When Ga4La2SnZn3 (P-4m2) is calculated with DFT (r2SCAN), the energy above hull is 51 meV/atom, the cohesive energy is 3.21 eV/atom, the states at Fermi level is 0.22 per eV per atom, the unenhanced Sommerfeld coefficient is 5.3 mJ/(mol K²), the density is 7.02 g/cm³ and the formation energy with spin-orbit coupling is -0.522 eV/atom. When Hf3Pd12Bi (P4/mmm) is calculated with DFT (r2SCAN), the energy above hull is 7 meV/atom, the cohesive energy is 5.13 eV/atom, the states at Fermi level is 0.37 per eV per atom, the unenhanced Sommerfeld coefficient is 14.1 mJ/(mol K²), the density is 12.98 g/cm³ and the formation energy with spin-orbit coupling is -0.706 eV/atom. When AlNi3Pt12 (P4/mmm) is calculated with DFT (r2SCAN), the energy above hull is 22 meV/atom, the cohesive energy is 5.60 eV/atom, the states at Fermi level is 1.23 per eV per atom, the unenhanced Sommerfeld coefficient is 46.2 mJ/(mol K²), the density is 18.34 g/cm³ and the formation energy with spin-orbit coupling is -0.223 eV/atom. When CsPTc (P4/nmm) is calculated with r2SCAN+rVV10, the energy above hull is 14 meV/atom, the cohesive energy is 4.13 eV/atom, the states at Fermi level is 0.81 per eV per atom, the unenhanced Sommerfeld coefficient is 5.76 mJ/(mol K²) and the density is 4.32 g/cm³. We ran DFT (r2SCAN) on NiRhSc (Imma) and found that its energy above hull is 72 meV/atom, its cohesive energy is 5.35 eV/atom, its states at Fermi level is 0.98 per eV per atom, its unenhanced Sommerfeld coefficient is 6.96 mJ/(mol K²) and its density is 7.74 g/cm³. We ran DFT (r2SCAN) on La3ZnAl2 (P-3m1) and found that its energy above hull is 59 meV/atom, its cohesive energy is 3.77 eV/atom, its states at Fermi level is 0.82 per eV per atom, its unenhanced Sommerfeld coefficient is 11.58 mJ/(mol K²) and its density is 5.40 g/cm³. When BaMg2Ni (Cmcm) is calculated with DFT (r2SCAN), the energy above hull is 83 meV/atom, the cohesive energy is 2.56 eV/atom, the states at Fermi level is 0.65 per eV per atom, the unenhanced Sommerfeld coefficient is 6.16 mJ/(mol K²) and the density is 3.89 g/cm³. When InSn2S3 (Immm) is calculated with DFT (r2SCAN), the energy above hull is 146 meV/atom, the cohesive energy is 3.39 eV/atom, the states at Fermi level is 0.22 per eV per atom, the unenhanced Sommerfeld coefficient is 3.12 mJ/(mol K²), the density is 5.20 g/cm³ and the formation energy with spin-orbit coupling is -0.413 eV/atom. When Al2Zn7 (P-31m) is calculated with DFT (r2SCAN), the energy above hull is 33 meV/atom, the cohesive energy is 1.91 eV/atom, the states at Fermi level is 0.27 per eV per atom, the unenhanced Sommerfeld coefficient is 5.67 mJ/(mol K²) and the density is 6.39 g/cm³. When Ag3Au4Ga (I4/mmm) is calculated with DFT (r2SCAN), the energy above hull is 39 meV/atom, the cohesive energy is 3.22 eV/atom, the states at Fermi level is 0.25 per eV per atom, the unenhanced Sommerfeld coefficient is 4.64 mJ/(mol K²), the density is 14.24 g/cm³ and the formation energy with spin-orbit coupling is -0.074 eV/atom. We ran DFT (r2SCAN) on Ca2PdPtSn4 (Amm2) and found that its energy above hull is 5 meV/atom, its cohesive energy is 4.10 eV/atom, its states at Fermi level is 0.31 per eV per atom, its unenhanced Sommerfeld coefficient is 5.76 mJ/(mol K²), its density is 7.67 g/cm³ and its formation energy with spin-orbit coupling is -0.715 eV/atom. We ran DFT (r2SCAN) on La12YSn3 (P4/mmm) and found that its energy above hull is 29 meV/atom, its cohesive energy is 4.21 eV/atom, its states at Fermi level is 1.19 per eV per atom, its unenhanced Sommerfeld coefficient is 45.0 mJ/(mol K²) and its density is 6.58 g/cm³. We ran DFT (r2SCAN) on Li2S6U2Zr (C2/m) and found that its energy above hull is 66 meV/atom, its cohesive energy is 5.17 eV/atom, its states at Fermi level is 0.13 per eV per atom, its unenhanced Sommerfeld coefficient is 3.4 mJ/(mol K²), its density is 5.19 g/cm³ and its formation energy with spin-orbit coupling is -1.751 eV/atom. We ran DFT (r2SCAN) on AsPTiZr (P-6m2) and found that its energy above hull is 14 meV/atom, its cohesive energy is 5.51 eV/atom, its states at Fermi level is 0.33 per eV per atom, its unenhanced Sommerfeld coefficient is 3.16 mJ/(mol K²) and its density is 5.70 g/cm³. When YHf2N3 (Immm) is calculated with DFT (r2SCAN), the energy above hull is 51 meV/atom, the cohesive energy is 7.11 eV/atom, the states at Fermi level is 0.24 per eV per atom, the unenhanced Sommerfeld coefficient is 3.48 mJ/(mol K²), the density is 10.87 g/cm³ and the formation energy with spin-orbit coupling is -1.903 eV/atom. When Sc2ZrO (Cmmm) is calculated with DFT (r2SCAN), the energy above hull is 89 meV/atom, the cohesive energy is 5.67 eV/atom, the states at Fermi level is 0.78 per eV per atom, the unenhanced Sommerfeld coefficient is 7.36 mJ/(mol K²) and the density is 4.58 g/cm³. We ran DFT (r2SCAN) on HfPd8Zn2 (C2/m) and found that its energy above hull is 57 meV/atom, its cohesive energy is 4.37 eV/atom, its states at Fermi level is 0.50 per eV per atom, its unenhanced Sommerfeld coefficient is 13.0 mJ/(mol K²), its density is 11.65 g/cm³ and its formation energy with spin-orbit coupling is -0.539 eV/atom. We ran DFT (r2SCAN) on Mo5Nb2Ti (I4/mmm) and found that its energy above hull is 39 meV/atom, its cohesive energy is 5.81 eV/atom, its states at Fermi level is 0.67 per eV per atom, its unenhanced Sommerfeld coefficient is 12.72 mJ/(mol K²) and its density is 9.19 g/cm³. When AlGe3Ir4La2 (P-4m2) is calculated with DFT (r2SCAN), the energy above hull is 27 meV/atom, the cohesive energy is 6.06 eV/atom, the states at Fermi level is 0.64 per eV per atom, the unenhanced Sommerfeld coefficient is 15.1 mJ/(mol K²), the density is 11.49 g/cm³ and the formation energy with spin-orbit coupling is -0.895 eV/atom. When LaZn (Cmcm) is calculated with DFT (r2SCAN), the energy above hull is 41 meV/atom, the cohesive energy is 2.99 eV/atom, the states at Fermi level is 0.93 per eV per atom, the unenhanced Sommerfeld coefficient is 4.40 mJ/(mol K²) and the density is 6.30 g/cm³. When InMg2Pt9 (P4/mmm) is calculated with DFT (r2SCAN), the energy above hull is 2 meV/atom, the cohesive energy is 5.30 eV/atom, the states at Fermi level is 0.80 per eV per atom, the unenhanced Sommerfeld coefficient is 22.6 mJ/(mol K²), the density is 17.14 g/cm³ and the formation energy with spin-orbit coupling is -0.525 eV/atom. We ran DFT (r2SCAN) on CoNi2Sb (P4/mmm) and found that its energy above hull is 148 meV/atom, its cohesive energy is 4.14 eV/atom, its states at Fermi level is 0.31 per eV per atom, its unenhanced Sommerfeld coefficient is 2.92 mJ/(mol K²), its density is 9.74 g/cm³ and its formation energy with spin-orbit coupling is 0.013 eV/atom. We ran DFT (r2SCAN) on MgScS2 (R-3m) and found that its energy above hull is 91 meV/atom, its cohesive energy is 4.72 eV/atom, its states at Fermi level is 0.42 per eV per atom, its unenhanced Sommerfeld coefficient is 4.00 mJ/(mol K²) and its density is 3.13 g/cm³. When Mo4V2W3 (P-3m1) is calculated with DFT (r2SCAN), the energy above hull is 0.0 meV/atom, the cohesive energy is 6.30 eV/atom, the states at Fermi level is 0.47 per eV per atom, the unenhanced Sommerfeld coefficient is 9.99 mJ/(mol K²), the density is 12.6 g/cm³ and the formation energy with spin-orbit coupling is -0.095 eV/atom.